r2SCAN predicts that Cu2Ge in Pnma has an E above hull of 117 meV atom⁻¹, an E_coh of 3.77 eV/atom, a density of states at the Fermi level of 0.29 per eV per atom, a Sommerfeld parameter γ from the bare DOS at EF of 2.04 mJ/(mol K²) and a ρ_calc of 8.36 g/cm^3.

r2SCAN gives WP4 in C2/c an E above hull of 0.0 meV atom⁻¹, an E_coh of 4.60 eV/atom, a density of states at the Fermi level of 0.08 per eV per atom, a Sommerfeld parameter γ from the bare DOS at EF of 0.95 mJ/(mol K²), a ρ_calc of 6.28 g/cm^3 and a heat of formation with spin-orbit effects included of -0.280 eV/atom.

r2SCAN+rVV10 predicts that UMnLi2Te4 in P2/m has an E above hull of 48 meV atom⁻¹, an E_coh of 3.77 eV/atom, a density of states at the Fermi level of 0.23 per eV per atom, a Sommerfeld parameter γ from the bare DOS at EF of 4.40 mJ/(mol K²), a ρ_calc of 6.29 g/cm^3 and a heat of formation with spin-orbit effects included of -0.922 eV/atom.

r2SCAN+U gives Sr3CaFe4O12 in P4/mmm an E above hull of 13 meV atom⁻¹, a density of states at the Fermi level of 0.11 per eV per atom, a Sommerfeld parameter γ from the bare DOS at EF of 5.2 mJ/(mol K²) and a ρ_calc of 5.30 g/cm^3.